DFT results

rhombohedral KClF2 in R-3m, No. 166 by PBEsol -> c11 24.01 GPa, c12 12.53 GPa, c13 14.73 GPa, c33 29.07 GPa, c44 -1.00 GPa
tetragonal IrNi4Ca2Sb3 in P-4m2, No. 115 by r2SCAN -> plasma frequency 3.64 eV, √⟨v_F²⟩ 3.57 ×10⁵ m/s, figure of merit ρ0λ 14.8 ×10⁻¹⁶ Ω m², lowest free-carrier plasma energy 2.03 eV, maximum Drude plasma frequency 4.22 eV, ρλ product along the best axis 11.1 ×10⁻¹⁶ Ω m²
triclinic ordered Hf0.75Zr0.25O2 in P-1, No. 2 by r2SCAN -> occupation n_5d per Hf atom 1.7, barycentre of the filled part of the Hf 5d band referenced to the valence band edge Ev -3.39 eV, occupation n_4d per Zr atom 1.7, barycentre of the filled part of the Zr 4d band referenced to the valence band edge Ev -3.34 eV, occupation n_2p per O atom 4.9, barycentre of the filled part of the O 2p band referenced to the valence band edge Ev -2.38 eV
rhombohedral ordered MgBr0.5Cl1.5 in R-3m, No. 166, Ni on the Mg site (NiMg), Wyckoff 9e, fractional coordinates (0.5, 0, 0), defect formation energy minimized over allowed chemical potentials by r2SCAN+rVV10 with HSE06 band edges -> formation energy ΔEf with the Fermi level at the center of the bandgap 0.35 eV
hexagonal MnHf6Ge2 in P-62m, No. 189 by r2SCAN+SOC -> magnetic anisotropy constant K -0.96 MJ/m³, magnetocrystalline anisotropy energy -1.0 meV per magnetic atom, spin part of the magnetisation 0.17 T
monoclinic W2Ta5 in C2/m, No. 12, ε_biax = -1.5% in the (001) plane by EAM (force field) -> volume 17 Å³/atom
rhombohedral Al2Au4CuLa in R-3m, No. 166 by r2SCAN -> occupation n_5d per La atom 2.1, lanthanum 5d band centre (filled states only, Fermi level at zero) -2.47 eV, occupation n_4f per La atom 0.2, lanthanum 4f band centre (filled states only, Fermi level at zero) -2.21 eV, occupation n_3d per Cu atom 9.8, copper 3d band centre (filled states only, Fermi level at zero) -2.78 eV
hexagonal Al2PdNiMg4 in P-6m2, No. 187, 1/1 SL by MACE-MPA-0 (machine-learned potential) -> incompressibility 73 GPa
tetragonal HgLi2GeSe4 in I-42m, No. 121, absolute temperature 300 K by r2SCAN+rVV10 -> median heat-carrier MFP 12 nm, median group velocity of heat-carrying phonons 1.4 km/s, median heat-carrier lifetime 11 ps
C18H14N4O2S in P-1 by r2SCAN+rVV10 -> E above hull 318 meV/atom, energy of cohesion 5.11 eV/atom, mass per unit volume 1.51 g/cm3
junction between In0.875Al0.125As0.125P0.875 and In0.75Al0.25As0.4375P0.5625 grown on InP(001) by HSE06+SOC -> conduction band offset (second layer relative to the first layer) 0.022 eV, valence band offset (first layer relative to the second layer) -0.066 eV, calculated Eg(first layer) 1.460 eV, calculated Eg(second layer) 1.415 eV
Mo3La gate electrode on a-HfO2 by r2SCAN (remark: a learned potential made the glass; this method failed a lab check: effective work function on HfO₂) -> effective work function (EWF) 3.35 eV
orthorhombic CrTaHf in Imma, No. 74 by r2SCAN+SOC -> magnetic anisotropy constant K 11.0 MJ/m³, magnetocrystalline anisotropy energy 3.7 meV per magnetic atom
triclinic YbNaP2S6 in P-1, No. 2 by r2SCAN+rVV10 -> net magnetization 0.013 T, spin polarisation P(EF) -79 %
K2SiF6(111)/Rb2Se(111) interface by r2SCAN+rVV10 with HSE06 band edges -> valence band offset (film relative to the substrate) -6.32 eV, conduction band offset (film relative to the substrate) 1.25 eV
Y2NiRh2Si3 in Amm2 by r2SCAN -> mean Bader effective charge QB of Y 1.76 e, mean Bader effective charge QB of Ni -1.05 e, mean Bader effective charge QB of Rh -1.07 e, mean Bader effective charge QB of Si -0.11 e
orthorhombic MnCoLiO4 in Imma, No. 74 by r2SCAN+U -> mean Mn spin magnetic moment including the spin polarization it induces 3 μB
monoclinic ThLi2Rb2O4 in C2/m, No. 12 by r2SCAN+D3(BJ) -> enthalpy of formation -2.5 eV/atom
trigonal YbAs2O6 in P-31m, No. 162 by r2SCAN -> Vzz(As) 1.32 ×10²¹ V/m², asymmetry parameter of the electric field gradient at As 0.00, As NQCC (absolute value) 9.93 MHz, highest pure quadrupole resonance frequency of arsenic 4.96 MHz, Vzz(O) -11.1 ×10²¹ V/m², asymmetry parameter of the electric field gradient at O 0.89
hexagonal pentacopper silicide in P-62m, No. 189 by PBEsol -> incompressibility 171 GPa
MgNiRh2 in P4/mmm by r2SCAN -> plasma frequency 4.47 eV, √⟨v_F²⟩ 4.16 ×10⁵ m/s, figure of merit ρ0λ 11.0 ×10⁻¹⁶ Ω m², lowest free-carrier plasma energy 4.45 eV, maximum Drude plasma frequency 4.52 eV, ρλ product along the best axis 10.9 ×10⁻¹⁶ Ω m²
KGa3Br8 in C2/m by r2SCAN+rVV10 shifted to the HSE06 gap -> optical absorption edge at 1 μm⁻¹ (direct transitions only) 4.10 eV, calculated offset of the absorption onset above the band gap 0.04 eV, optical absorption edge at 10 μm⁻¹ (direct transitions only) 4.25 eV, α_direct at λ = 589 nm 0.00 per μm, photovoltaic efficiency limit of a 0.5 μm film from direct optical transitions 0.0 %
tetragonal CuBaAs in I4_1md, No. 109, (100)-oriented surface, 6.6 Å thick film by optPBE-vdW (remark: doubtful: it includes the strain energy of another functional's geometry) -> γ_surf 1.0 J/m²
tetragonal Pt12Mn3Si in P4/mmm, No. 123 by r2SCAN -> ρλ figure of merit along the worst transport axis 14.8 ×10⁻¹⁶ Ω m², current spin polarisation P 10 %
triclinic C10H2CuF12O4 in P-1, No. 2, at a pressure of 1 GPa by rVV10 (remark: without LO-TO splitting) -> highest Γ-point phonon frequency 3204 1/cm
monoclinic GaIr2Mg8 in C2/m, No. 12 by r2SCAN -> real part ε1 of the complex permittivity for 633 nm light -10, imaginary part of the dielectric function at 633 nm 27
cubic ZnCu4Zr in F-43m, No. 216 by PET-OMat-S (machine-learned potential) -> enthalpy of formation -0.2 eV/atom
Ag2MgHgCl6 in R3 by r2SCAN -> m*_DOS (electrons) 0.41 m_e, effective density of states in the conduction band at 300 K 6.6e+18 per cm³, energy separation between the two lowest conduction bands 2.41 eV, hole mass 4.2 m_e, density of states effective mass of holes 7.7 m_e, Nv at 300 K 5.3e+20 per cm³
HfSe2S in P21/m by a search for surface states (r2SCAN) -> calculated intrusion of empty surface bands into the bulk gap 0.05 eV, calculated extension of filled surface states into the gap from the valence band edge 0.03 eV, calculated total extent of surface states into the band gap 0.07 eV
monoclinic Ra2CuO6H6 in P2_1/c, No. 14 by r2SCAN+U -> O–H nearest-neighbor distance 0.97 Å, Cu–O nearest-neighbor distance 1.96 Å, Ra–O nearest-neighbor distance 2.74 Å
tetragonal ZnCaSbF in P4/nmm, No. 129 by r2SCAN+SOC (remark: The undoped crystal's own electrons and holes change the coefficient by 10 μV/K or more up to 10¹⁹ per cm³ at 600 K and up to 10¹⁹ at 900 K, and the second set's often at heavier doping and lower temperature too. Those values, of which some even have their sign reversed, hang on the gap, and on giving electrons and holes the same relaxation time. r2SCAN usually makes a gap too narrow. HSE06 gives these bands a gap of 0.76 eV) -> Seebeck tensor component Saa at 300 K without doping -224 uV/K, Seebeck tensor component Saa at 600 K without doping -111 uV/K, Seebeck tensor component Saa at 900 K without doping -53 uV/K, undoped c-axis Seebeck coefficient at 300 K -711 uV/K, undoped c-axis Seebeck coefficient at 600 K -356 uV/K, undoped c-axis Seebeck coefficient at 900 K -229 uV/K
rhombohedral ordered Hg0.25Cd0.75Se0.5Te0.5 in R3m, No. 160 by HSE06 -> calculated energy band gap 0.6 eV